Measurements on CeCu2Si2 (I4/mmm, ThCr2Si2 type, heavy fermion state, low temperature) yield a Sommerfeld coefficient of 1100 mJ/(mol K²). Measurements on Mn (α) yield a Sommerfeld coefficient of 12 mJ/(mol K²). Measurements on CeIrIn5 (P4/mmm, HoCoGa5 type) yield a Sommerfeld coefficient of 721 mJ/(mol K²). Measurements on CeFe4Sb12 (Im-3, filled skutterudite) yield a Sommerfeld coefficient of 64 mJ/(mol K²). Measurements on BaFe4As12 (Im-3, filled skutterudite) yield a Sommerfeld coefficient of 62 mJ/(mol K²). By experiment, one obtains for Sr (rough value) a Sommerfeld coefficient of 3.6 mJ/(mol K²). By experiment, one obtains for UPd2Al3 (polycrystal, normal state, antiferromagnetically ordered) a Sommerfeld coefficient of 140 mJ/(mol K²). Measurements on YbBiPt (heavy-fermion) yield a Sommerfeld coefficient of 8100 mJ/(mol K²). Measurements on La (P63/mmc, dhcp) yield a Sommerfeld coefficient of 9.4 mJ/(mol K²). By experiment, one obtains for Nb0.1Mo0.9 (Im-3m, bcc) a Sommerfeld coefficient of 1.7 mJ/(mol K²). Measurements on Cu yield a Sommerfeld coefficient of 0.69 mJ/(mol K²). By experiment, one obtains for Rh a Sommerfeld coefficient of 4.9 mJ/(mol K²). Measurements on PrBa2Cu2.76Ga0.24O6.9 (linear term fitted below Pr magnetic ordering, 0.6 to 5 K) yield a Sommerfeld coefficient of 168 mJ/(mol K²). By experiment, one obtains for LaNi5 (low-temperature value) a Sommerfeld coefficient of 34 mJ/(mol K²). By experiment, one obtains for Re a Sommerfeld coefficient of 2.5 mJ/(mol K²). Measurements on CeNi2Ge2 (non-magnetic heavy-fermion compound) yield a Sommerfeld coefficient of 400 mJ/(mol K²). By experiment, one obtains for UPt3 a Sommerfeld coefficient of 440 mJ/(mol K²). Measurements on UBe13 (approximate, low temperature limit) yield a Sommerfeld coefficient of 1100 mJ/(mol K²). Measurements on Ho yield a Sommerfeld coefficient of 2.1 mJ/(mol K²). By experiment, one obtains for HfNbTaTiZr (Im-3m, bcc) a Sommerfeld coefficient of 40 mJ/(mol K²). Measurements on Li2Pd3B (P4332, normal state in field above Hc2) yield a Sommerfeld coefficient of 8.3 mJ/(mol K²). By experiment, one obtains for CePt2In7 a Sommerfeld coefficient of 340 mJ/(mol K²). By experiment, one obtains for La1.875Ba0.125CuO4 (residual linear term, superconductivity suppressed by stripe phase) a Sommerfeld coefficient of 3.5 mJ/(mol K²). By experiment, one obtains for Y a Sommerfeld coefficient of 8 mJ/(mol K²). By experiment, one obtains for Mo2B a Sommerfeld coefficient of 8.5 mJ/(mol K²). By experiment, one obtains for Co (hcp) a Sommerfeld coefficient of 4.7 mJ/(mol K²). By experiment, one obtains for UBe13 (Fm-3c, NaZn13 type) a Sommerfeld coefficient of 1100 mJ/(mol K²). Measurements on Nb0.24Zr0.56B2 (P6/mmm, polycrystal, AlB2 type, arc-melted, not annealed) yield a Sommerfeld coefficient of 1.6 mJ/(mol K²). Measurements on Rb (reanalysis of earlier heat-capacity data, chosen to remove low-T singularity) yield a Sommerfeld coefficient of 2.4 mJ/(mol K²). By experiment, one obtains for SrTiO3 (oxygen-deficient, n-type) a Sommerfeld coefficient of 1.6 mJ/(mol K²). By experiment, one obtains for Ba2FeReO6 (polycrystal, cubic double perovskite) a Sommerfeld coefficient of 23 mJ/(mol K²). Measurements on UAl2 (spin fluctuation system, extrapolated to 0 K) yield a Sommerfeld coefficient of 142 mJ/(mol K²).